Simulation summary

Q: What does r²SCAN+rVV10 with HSE06 band edges give for the ferroelectric orthorhombic HfO2(100)/GeS(001) heterointerface?
A: The valence band offset (HfO2 relative to GeS) is -2.86 eV and the conduction band offset (HfO2 relative to GeS) is 1.49 eV.

Q: What does r2SCAN meta-GGA give for α-NaAsF6?
A: The Pugh ratio (K/G) is 1.12, the compressional wave velocity is 2.80 km s⁻¹, the shear-wave speed cs is 1.79 km s⁻¹, the vm is 1.96 km s⁻¹, the characteristic Debye temperature Θ is 245 K and the minimum phonon thermal conductivity is 0.62 W/m·K.

Task: estimate the r²SCAN+rVV10 result for a vertical MoSeS/HfS2 heterostructure of monolayers.
Answer: binding energy Eb 15.54 meV/Å², d_interlayer 3.333 Å and dipole-induced potential step at the interface 0.003 eV

Task: estimate the r²SCAN with HSE06 band edges result for Li at an interstitial site in rutile-type ZnF2 (at the chemical potential limit most favorable to the defect).
Answer: formation energy in the +1 charge state with the Fermi level at the valence band maximum -3.82 eV and formation energy in the 0 charge state with the Fermi level at the valence band maximum 2.22 eV